Calculated properties

r2SCAN+rVV10 run on K4ZrTe4 (P42/nmc) finished: mh* (ab plane) = 2.1 mₑ, hole effective mass along c = 3.6 mₑ
r2SCAN+rVV10 run on C24H20BrNO3 (P1) finished: hole effective mass at 8° from [101] = 20 mₑ, hole effective mass at 21° from [1−10] = 40 mₑ
r2SCAN+rVV10 run on C₈H₁₂N₆NiO₂S₂ (P2₁/c, No. 14) finished: hole effective mass at 2° from [10−1] = 2.0 mₑ, b-axis hole mass mh,b = 4.2 mₑ, m* of holes at 23° from the normal to (100) = 8.0 mₑ
r2SCAN+U run on Bi₄CoAl₇O₁₈ (P2, No. 3) finished: mh at 11° to [100] = 3.9 mₑ, effective hole mass along a direction tilted 11° from the normal to the a–b plane = 4.8 mₑ, b-axis hole mass mh,b = 9.6 mₑ
r2SCAN+U+rVV10 run on VOBr2 (Immm) finished: hole eff. mass (a direction) = 0.47 mₑ, b-axis hole mass mh,b = 0.56 mₑ, hole effective mass along c = 2.9 mₑ
r2SCAN+rVV10 run on C13H13N3O6 (P-1) finished: hole effective mass at 20° from [1−10] = 12 mₑ, hole effective mass at 19° from [110] = 33 mₑ
r²SCAN run on Li₃Pu₂TiS₆ (C2/m, No. 12) finished: b-axis hole mass mh,b = 2.7 mₑ, mh at 3° to [100] = 3.7 mₑ, effective hole mass along a direction tilted 3° from the normal to the a–b plane = 30 mₑ
r2SCAN+rVV10 run on RbNdTeSe (R3m, No. 160) finished: mh* (ab plane) = 0.46 mₑ, hole effective mass along c = 3.1 mₑ
r2SCAN+rVV10 run on Cs₄ZnH₆ (Cm, No. 8) finished: b-axis hole mass mh,b = 1.7 mₑ, effective mass of holes at 2° to the c-axis = 4.3 mₑ, m* of holes at 2° from the normal to (100) = 24 mₑ
r²SCAN run on Cu₂NiSn₃S₈ (R-3m, No. 166) finished: mh* (ab plane) = 1.4 mₑ, hole effective mass along c = 3.2 mₑ
r2SCAN+U run on Cs₂SrV₃F₁₂ (C2/m, No. 12) finished: effective hole mass along a direction tilted 16° from the normal to the a–b plane = 3.9 mₑ, b-axis hole mass mh,b = 12 mₑ
r2SCAN+U run on LiMn₂F₆ (C2, No. 5) finished: hole effective mass at 18° from [10−1] = 3.8 mₑ, b-axis hole mass mh,b = 5.9 mₑ
r²SCAN run on Yb₅Ru₂O₁₂ (C2/m, No. 12) finished: b-axis hole mass mh,b = 1.8 mₑ, hole effective mass along c = 3.7 mₑ, mh* (⊥ bc plane) = 20 mₑ
r2SCAN+rVV10 run on Cs₁₀O₃Br₄ (I4/mmm, No. 139) finished: mh* (ab plane) = 0.94 mₑ
r2SCAN+rVV10 run on C₆H₉ClN₄O₅ (P-1, No. 2) finished: hole effective mass at 3° from [110] = 1.6 mₑ, mh* along [1−10] = 2.7 mₑ
r2SCAN+rVV10 run on CsAuUTe3 (Cmcm) finished: hole effective mass along c = 2.6 mₑ, hole eff. mass (a direction) = 4.4 mₑ
r²SCAN run on La₂SnO₅ (Pnma, No. 62) finished: hole effective mass along c = 3.1 mₑ, hole eff. mass (a direction) = 6.8 mₑ, b-axis hole mass mh,b = 14 mₑ
r²SCAN run on Al₂O₃ (Pbcn, No. 60) finished: hole eff. mass (a direction) = 1.4 mₑ, hole effective mass along c = 5.7 mₑ, b-axis hole mass mh,b = 6.9 mₑ
r2SCAN+rVV10 run on C₂₄H₃₄Cl₄N₂O₄Ti (P-1, No. 2) finished: mh* (3° from b) = 4.5 mₑ, m* of holes at 18° from the normal to (100) = 27 mₑ
r2SCAN+rVV10 run on C14H12BrNO (P-1) finished: hole eff. mass (a direction) = 7.3 mₑ
r2SCAN+rVV10 run on Ga₄SiSe₇ (Pc, No. 7) finished: b-axis hole mass mh,b = 1.4 mₑ, effective mass of holes at 18° to the c-axis = 1.6 mₑ, m* of holes at 18° from the normal to (100) = 11 mₑ
r2SCAN+U+rVV10 run on KCoFe₂Cl₈ (P1, No. 1) finished: hole effective mass at 5° from [1−10] = 5.2 mₑ, hole effective mass at 4° from [110] = 47 mₑ
r²SCAN run on YNbPd₂Sn₂ (Pmn2₁, No. 31) finished: b-axis hole mass mh,b = 0.70 mₑ, hole effective mass along c = 0.93 mₑ, hole eff. mass (a direction) = 1.3 mₑ
r2SCAN+rVV10 run on BaAs₂S₄ (Cc, No. 9) finished: mh* along [10−1] = 1.8 mₑ, hole effective mass at 2° from [101] = 2.6 mₑ, b-axis hole mass mh,b = 5.8 mₑ
r2SCAN+rVV10 run on C₂₄H₃₂N₈O₆S₂ (P-1, No. 2) finished: hole effective mass at 14° from [110] = 4.6 mₑ, hole effective mass at 16° from [1−10] = 25 mₑ
r2SCAN+rVV10 run on Ca(O₂)₂ (P2/m, No. 10) finished: b-axis hole mass mh,b = 0.80 mₑ, hole eff. mass (a direction) = 3.0 mₑ
r2SCAN+U run on CdInCrO₄ (Imma, No. 74) finished: hole eff. mass (a direction) = 1.4 mₑ, b-axis hole mass mh,b = 21 mₑ, hole effective mass along c = 36 mₑ
r2SCAN+rVV10 run on CuPSe4 (C2/c) finished: effective mass of holes at 7° to the c-axis = 1.3 mₑ, b-axis hole mass mh,b = 1.8 mₑ, m* of holes at 7° from the normal to (100) = 5.2 mₑ
r2SCAN+rVV10 run on Ra₃SrSe₄ (Cmmm, No. 65) finished: b-axis hole mass mh,b = 0.80 mₑ, hole eff. mass (a direction) = 0.92 mₑ, hole effective mass along c = 0.98 mₑ
r²SCAN run on RbBa2OsO5 (Immm) finished: hole eff. mass (a direction) = 7.8 mₑ, b-axis hole mass mh,b = 8.4 mₑ, hole effective mass along c = 28 mₑ
r2SCAN+rVV10 run on Ba₂ZnZrTe₅ (Cmc2₁, No. 36) finished: hole eff. mass (a direction) = 0.78 mₑ, hole effective mass along c = 0.89 mₑ, b-axis hole mass mh,b = 0.91 mₑ
r²SCAN run on La3CrS6 (Pnnm) finished: b-axis hole mass mh,b = 0.39 mₑ, hole effective mass along c = 0.80 mₑ, hole eff. mass (a direction) = 1.9 mₑ